First-principles data

formula & space group & system & functional & remark & result & experiment \\
\hline
Sc₄Mg & I4/m, no. 87 & - & r2SCAN meta-GGA & - & electron count per formula unit in the interstitial region 0.36 & - \\
antiperovskite Ni₃ZnC & - & (001) biaxial strain, ε = +1.6% & optB88-vdW & - & average volume per atom 11.0 Å³/atom & - \\
tetragonal Si₃Ge(110) [diamond structure (100)] with an orthorhombic palladium monosilicide (011) overlayer & - & - & r2SCAN+rVV10 & this method failed a lab check: work of separation & work of interfacial separation 1.95 J m⁻² & - \\
Bi₂FeO₆ & C2/c, no. 15 & - & r2SCAN meta-GGA & - & bulk elastic modulus 63 GPa & - \\
Sn₃F₈ & P2₁/c, no. 14 & conduction-band electrons & r2SCAN + spin-orbit coupling & - & maximum power factor divided by relaxation time at 300 K with a Seebeck coefficient magnitude of at least 100 μV/K 14 ×10¹⁰ W/(m K² s) & - \\
BaZnS2 & Pnma & - & DD-r2SCANH with spin-orbit coupling & - & calculated VBM–CBM gap 3.34 eV & - \\
Ca2TeF2 & I4/mmm & - & r2SCAN meta-GGA & - & hole effective mass mh* in the (001) plane 0.35 m_e & - \\
MgHf5N6 & C2/m & - & r2SCAN, for the best-conducting or the mean polarisation & - & lowest plasmon excitation energy (polarization-averaged or polarized along the best-conducting direction) 2.98 eV & - \\
Zn₄TeSe₃ & P-43m, no. 215 & conduction-band electrons & r2SCAN + spin-orbit coupling & - & S at carrier concentration 1e+18 cm⁻³ and T = 600 K -328 uV/K; S at carrier concentration 1e+19 cm⁻³ and T = 600 K -150 uV/K; S at carrier concentration 1e+20 cm⁻³ and T = 600 K -48 uV/K & - \\
K₃NaTh₂O₆ & C2/c, no. 15 & point defect Na_{K}, 4c site at fractional coordinates (0.25, 0.25, 0), growth optimized for forming this defect & r2SCAN with HSE06 band edges & - & defect formation enthalpy with the Fermi energy at midgap 0.17 eV & - \\
ScPt8 & I4/mmm & - & r2SCAN meta-GGA & - & Sc 3d projected DOS at the Fermi level (states/eV per Sc atom) 0.14; Pt 5d projected DOS at the Fermi level (states/eV per Pt atom) 1.07 & - \\
Pb₃Sn₂Se₄Te(11-20) surface & R3m, no. 160 & 6.5 Å thick film & r2SCAN+rVV10 & doubtful: it includes the strain energy of another functional's geometry & surface formation energy 0.53 J m⁻² & - \\
amorphous SiCaAlON (26.7 at.% Si, 9.8 at.% Ca, 4.5 at.% Al, 37.2 at.% O and 21.8 at.% N) & - & - & r2SCAN+rVV10 & a learned potential made the glass & high-frequency dielectric constant ε∞ 3.10; static relative permittivity 8.46 & - \\
ilmenite NiTiO3 & R-3 & - & r2SCAN+U & - & bulk elastic modulus 201 GPa & - \\
C20H18O2 & P21/c & - & r2SCAN+rVV10 & - & ΔHf -0.09 eV atom⁻¹ & - \\
CuPt-type PtAg(0001) surface & - & - & r2SCAN meta-GGA & - & surface formation energy 1.29 J m⁻² & - \\
Co2Si-type Pd₂Sn & - & - & r2SCAN meta-GGA & - & dimensionless electron–phonon coupling (EPC) strength λ 0.37; Σλ_ν/λ for the three lowest phonon branches (ν = 1–3) 31 %; superconducting transition temperature 0.00 K; Tc (anisotropic) 0.00 K; Sommerfeld constant γ including the electron-phonon factor (1 + λ) 3.5 mJ/(K² mol of formula units); DOS at EF summed over both spin channels 0.36 per eV per atom & superconducting temperature 0.41 K (C37) \\
CsAgPdBr₆ & P312, no. 149 & - & r2SCAN+rVV10 & - & hole effective mass mh* in the (001) plane 11 m_e; hole effective mass along the c axis 12 m_e & - \\
NiPt₂ & I4₁/amd, no. 141 & - & r2SCAN meta-GGA & - & magnetic moment 0.53 μ_B/atom & - \\
Ba₃Ag₂S₄ & C2/m, no. 12 & - & r2SCAN+rVV10 shifted to the HSE06 gap & - & long-wavelength refractive index 2.37; clamped-ion dielectric permittivity ε(∞) 5.61; optical constant n at 589 nm 2.52; static electronic birefringence 0.045; birefringence Δn at 589 nm 0.070; energy at which direct absorption first reaches 1 per micrometre 2.80 eV & - \\
Au3TiTe4 & P-43m & - & r2SCAN+rVV10 & - & density of states at the Fermi energy including spin-orbit interaction 0.57 per eV per atom & - \\
MgAu₂Zn₄ & P4₂/mnm, no. 136 & - & r2SCAN meta-GGA & - & ε″ (interband, 3 eV) 11; ε″ (interband, 5 eV) 3.3 & - \\
Be₅Te₃Se₂(0 0 1) surface & I-4m2, no. 119 & outermost layer half a plane of Be, subsurface Se, Be and Te, from the bulk band edges & HSE06 hybrid DFT & - & surface electron affinity χ 2.98 eV & - \\
Pm-3m TmAu(100) on P-1 In4Sn3O12(001) & - & - & r2SCAN+rVV10 with HSE06 band edges & this method failed a lab check: a barrier's change between two metals on one substrate; 4f levels left out & Schottky barrier to the conduction band -0.81 eV; Schottky barrier to the valence band 3.59 eV & - \\